- Al$_{4}$Mn$_{13}$O$_{28}$Sb$_{2}$Si$_{2}$ in C2/m, monoclinic: r2SCAN+U electron occupation of the 3d subshell per manganese atom 5.2, centre of gravity of the occupied Mn 3d states with respect to the top of the valence band -2.62 eV, electron occupation of the 3p subshell per aluminum atom 0.7, centre of gravity of the occupied Al 3p states with respect to the top of the valence band -5.24 eV, electron occupation of the 5s subshell per antimony atom 0.7, centre of gravity of the occupied Sb 5s states with respect to the top of the valence band -9.32 eV
- B$_{2}$CuZr$_{2}$ in Cmmm, orthorhombic: r²SCAN electron occupation of the 4d subshell per zirconium atom 3.0, centre of gravity of the occupied Zr 4d states with respect to the Fermi energy -2.28 eV, electron occupation of the 3d subshell per copper atom 9.6, centre of gravity of the occupied Cu 3d states with respect to the Fermi energy -3.09 eV, electron occupation of the 2p subshell per boron atom 2.6, centre of gravity of the occupied B 2p states with respect to the Fermi energy -3.58 eV
- Cl$_{12}$Ti$_{2}$Tl$_{5}$ in C2, monoclinic: r2SCAN+U+rVV10 electron occupation of the 6s subshell per thallium atom 1.9, centre of gravity of the occupied Tl 6s states with respect to the top of the valence band -3.57 eV, electron occupation of the 6p subshell per thallium atom 0.8, electron occupation of the 3d subshell per titanium atom 2.4, electron occupation of the 3p subshell per chlorine atom 5.4, centre of gravity of the occupied Cl 3p states with respect to the top of the valence band -2.95 eV
- Pd2GaAs in P21/c: r²SCAN electron occupation of the 4s subshell per arsenic atom 1.7, centre of gravity of the occupied As 4s states with respect to the Fermi energy -11.46 eV, electron occupation of the 4p subshell per arsenic atom 3.4, centre of gravity of the occupied As 4p states with respect to the Fermi energy -4.21 eV
- Rb2YUS4 in P2/m: r2SCAN+rVV10 electron occupation of the 3p subshell per sulfur atom 4.8, centre of gravity of the occupied S 3p states with respect to the Fermi energy -3.88 eV
- YRhPt2 in P4/mmm: r²SCAN electron occupation of the 4d subshell per yttrium atom 2.2, centre of gravity of the occupied Y 4d states with respect to the Fermi energy -3.14 eV, electron occupation of the 4d subshell per rhodium atom 8.3, centre of gravity of the occupied Rh 4d states with respect to the Fermi energy -2.04 eV, electron occupation of the 5d subshell per platinum atom 8.9, centre of gravity of the occupied Pt 5d states with respect to the Fermi energy -3.24 eV
- Sc3TeS in P21/m: r²SCAN electron occupation of the 3p subshell per sulfur atom 4.7, centre of gravity of the occupied S 3p states with respect to the Fermi energy -5.75 eV
- C$_{18}$H$_{17}$NO$_{3}$S in P$\bar{1}$, triclinic: r2SCAN+rVV10 electron occupation of the 2p subshell per carbon atom 2.7, centre of gravity of the occupied C 2p states with respect to the top of the valence band -5.49 eV, electron occupation of the 1s subshell per hydrogen atom 0.6, centre of gravity of the occupied H 1s states with respect to the top of the valence band -6.09 eV, electron occupation of the 2p subshell per oxygen atom 4.3, centre of gravity of the occupied O 2p states with respect to the top of the valence band -4.58 eV
- Bi$_{25}$FeO$_{39}$ in P1, triclinic: r2SCAN+U electron occupation of the 2p subshell per oxygen atom 5.0, centre of gravity of the occupied O 2p states with respect to the top of the valence band -2.39 eV
- Ac$_{3}$PuRb$_{4}$Te$_{8}$ in R$\bar{3}$m, rhombohedral: r2SCAN+rVV10 electron occupation of the 4p subshell per rubidium atom 6.0, centre of gravity of the occupied Rb 4p states with respect to the top of the valence band -10.99 eV, electron occupation of the 6d subshell per actinium atom 1.8, electron occupation of the 5f subshell per actinium atom 0.4, centre of gravity of the occupied Ac 5f states with respect to the top of the valence band -2.21 eV, electron occupation of the 6d subshell per plutonium atom 2.0
- H$_{2}$K$_{2}$Mn$_{3}$O$_{10}$V$_{2}$ in C2/m, monoclinic: r2SCAN+U electron occupation of the 2p subshell per oxygen atom 5.0, centre of gravity of the occupied O 2p states with respect to the top of the valence band -3.73 eV, electron occupation of the 1s subshell per hydrogen atom 0.3, centre of gravity of the occupied H 1s states with respect to the top of the valence band -7.38 eV
- BaGaS₄Sb in P2₁/m: r2SCAN+rVV10 electron occupation of the 5p subshell per barium atom 6.0, centre of gravity of the occupied Ba 5p states with respect to the top of the valence band -12.27 eV, electron occupation of the 4s subshell per gallium atom 0.9, centre of gravity of the occupied Ga 4s states with respect to the top of the valence band -7.80 eV, electron occupation of the 4p subshell per gallium atom 1.8, electron occupation of the 5s subshell per antimony atom 1.8
- F$_{18}$O$_{8}$Pb$_{7}$V$_{4}$ in P2$_{1}$/c, monoclinic: r²SCAN electron occupation of the 6s subshell per lead atom 1.9, centre of gravity of the occupied Pb 6s states with respect to the top of the valence band -4.55 eV, electron occupation of the 6p subshell per lead atom 0.7, centre of gravity of the occupied Pb 6p states with respect to the top of the valence band -3.46 eV, electron occupation of the 3d subshell per vanadium atom 2.8, centre of gravity of the occupied V 3d states with respect to the top of the valence band -3.48 eV
- AsLa$_{7}$P$_{5}$ in Cmcm, orthorhombic: r2SCAN+rVV10 electron occupation of the 5d subshell per lanthanum atom 2.0, electron occupation of the 4f subshell per lanthanum atom 0.2, centre of gravity of the occupied La 4f states with respect to the Fermi energy -2.11 eV, electron occupation of the 4s subshell per arsenic atom 1.6, centre of gravity of the occupied As 4s states with respect to the Fermi energy -10.57 eV, electron occupation of the 4p subshell per arsenic atom 3.9
- AsBa$_{8}$I$_{4}$P$_{3}$ in R$\bar{3}$m, rhombohedral: r2SCAN+rVV10 electron occupation of the 5p subshell per barium atom 6.0, centre of gravity of the occupied Ba 5p states with respect to the top of the valence band -12.78 eV, electron occupation of the 4s subshell per arsenic atom 1.8, centre of gravity of the occupied As 4s states with respect to the top of the valence band -8.24 eV, electron occupation of the 4p subshell per arsenic atom 5.0, centre of gravity of the occupied As 4p states with respect to the top of the valence band -0.28 eV
- Ge$_{2}$IrU in Immm, orthorhombic: r²SCAN electron occupation of the 4s subshell per germanium atom 1.3, centre of gravity of the occupied Ge 4s states with respect to the Fermi energy -9.07 eV, electron occupation of the 4p subshell per germanium atom 2.6, centre of gravity of the occupied Ge 4p states with respect to the Fermi energy -3.50 eV